Computed values

Ag3PdF8 (space group R-3m, #166) | r²SCAN | width of hyperbolic range: 0.08 eV | mean interband ε2 from 800 to 2500 nm: 3.0
Y3HfGa12 (space group P4/mmm, #123) | r²SCAN | width of hyperbolic range: 0.00 eV | mean interband ε2 from 800 to 2500 nm: 43
CaPd4P2 (space group Cmmm, #65) | r²SCAN | width of hyperbolic range: 0.00 eV | mean interband ε2 from 800 to 2500 nm: 45
HfNb5 (space group Cmmm, #65) | r²SCAN | width of hyperbolic range: 0.00 eV | mean interband ε2 from 800 to 2500 nm: 48
FrPd2Cl8 (space group P2/m, #10) | r²SCAN+rVV10 | width of hyperbolic range: 1.26 eV | mean interband ε2 from 800 to 2500 nm: 1.7
Ca2Rh5B4 (space group Fmmm, #69) | r²SCAN | width of hyperbolic range: 0.00 eV | mean interband ε2 from 800 to 2500 nm: 22
CaYPdAu (space group Amm2, #38) | r²SCAN | width of hyperbolic range: 0.00 eV | mean interband ε2 from 800 to 2500 nm: 34
Ag3Ga5 (space group Pmm2) | r²SCAN | width of hyperbolic range: 0.00 eV | mean interband ε2 from 800 to 2500 nm: 84
AgIn (space group P2_1/m, #11) | r²SCAN | width of hyperbolic range: 0.00 eV | mean interband ε2 from 800 to 2500 nm: 53
Ni8ZnGe2 (space group C2/m, #12) | r²SCAN | width of hyperbolic range: 0.00 eV | mean interband ε2 from 800 to 2500 nm: 44
SrYB12 (space group P4/mmm, #123) | r²SCAN | width of hyperbolic range: 0.13 eV | mean interband ε2 from 800 to 2500 nm: 5.4
Mg5In2Si2 (space group Cmce) | r²SCAN | width of hyperbolic range: 0.00 eV | mean interband ε2 from 800 to 2500 nm: 48
Y2Pt4GaAl3 (space group P-4m2) | r²SCAN | width of hyperbolic range: 0.00 eV | mean interband ε2 from 800 to 2500 nm: 44
Ca2Zn3Al5 (space group P-4m2, #115) | r²SCAN | width of hyperbolic range: 0.13 eV | mean interband ε2 from 800 to 2500 nm: 28
CaLaY2Ru (space group P4/mmm) | r²SCAN | width of hyperbolic range: 0.00 eV | mean interband ε2 from 800 to 2500 nm: 33
Fe3Co3Ga2 (space group Pmmm, #47) | r²SCAN | width of hyperbolic range: 0.00 eV | mean interband ε2 from 800 to 2500 nm: 38
Ca3Ni2Zn9 (space group Immm) | r²SCAN | width of hyperbolic range: 0.00 eV | mean interband ε2 from 800 to 2500 nm: 46
HfNbN2 (space group Pbcm, #57) | r²SCAN | width of hyperbolic range: 0.61 eV | mean interband ε2 from 800 to 2500 nm: 15
SrPdGe2 (space group Cmcm, #63) | r²SCAN | width of hyperbolic range: 0.00 eV | mean interband ε2 from 800 to 2500 nm: 23
SrIn3 (space group Cmcm, #63) | r²SCAN | width of hyperbolic range: 0.00 eV | mean interband ε2 from 800 to 2500 nm: 42
Y4Pt3Ga (space group Pmm2, #25) | r²SCAN | width of hyperbolic range: 0.00 eV | mean interband ε2 from 800 to 2500 nm: 39
Mg2Ag5Al (space group Pbam) | r²SCAN | width of hyperbolic range: 0.00 eV | mean interband ε2 from 800 to 2500 nm: 22
Mg5Ag6Al (space group Immm, #71) | r²SCAN | width of hyperbolic range: 0.00 eV | mean interband ε2 from 800 to 2500 nm: 18